YRuSn (P4/nmm) was studied in r²SCAN, where its theoretical bandgap equals 0.00 eV.
Y3MgZn8 (R3m, rhombohedral) was studied in r²SCAN, where its volume per atom equals 18.3 Å³/atom.
Ag2FeTeO6 (P2_1/c, monoclinic) was studied in r2SCAN+U, where its crystal density equals 7.19 g/cm3.
Cs2ClF (R-3m) was studied in r2SCAN+rVV10 shifted to the HSE06 gap, where its refractive index n (λ → ∞) equals 1.58, its electronic contribution to the dielectric constant equals 2.51, its real refractive index (589 nm) equals 1.60, its long-wavelength refractive-index anisotropy equals 0.014, its 589 nm birefringence equals 0.016 and its Abbe number (νd) equals 55.
Within r2SCAN+U, VO2 (vanadium dioxide) (Pbca, orthorhombic) is found to have a square root of the per-axis mean-square displacement (MSD) of V at 0 K of 0.037 angstrom and a square root of the per-axis mean-square displacement (MSD) of O at 0 K of 0.054 angstrom.
CaMgZn2O4 (Cmmm, orthorhombic) was studied in r²SCAN, where its net magnetization equals 0.00 μ_B/atom.
Within HSE06 + SOC, free carriers (electrons) in ordered Hg0.4Cd0.4Zn0.2Se (I-4m2, tetragonal) is found to have a Seebeck coefficient at 900 K and a carrier concentration of 1e+18 cm⁻³ of -310 uV/K and a Seebeck coefficient at 900 K and a carrier concentration of 1e+19 cm⁻³ of -149 uV/K.
ordered In0.2Ga0.6Al0.2 (C2/m, monoclinic) was studied in r²SCAN, where its hyperbolic bandwidth equals 0.00 eV and its average interband ε₂ between 800 and 2500 nm equals 101.
AgCdGaTe3 (Cm, monoclinic) was studied in r2SCAN+rVV10, where its electron effective mass along b equals 0.062 m0, its me* at 11° from c equals 0.10 m0 and its effective electron mass at 11° to the a* axis equals 0.11 m0.
ZrHg2Sb (I-4m2, tetragonal) was studied in PBEsol, where its incompressibility equals 98 GPa.
PtBe5 (F-43m, cubic) was studied in r²SCAN, where its maximum thickness-shear-mode (TSM) coupling coefficient k² equals 0.1 %, its maximum clamped-film piezoelectric constant e31,f equals 0.17 C m⁻² and its maximum energy harvesting figure of merit equals 0.11 GPa.
Within r²SCAN, Zr3C2 (Fddd, orthorhombic) is found to have a L* of 71, a CIELAB a* of 1, a yellowness (b*) of 6 and a C* (CIELAB color) of 6.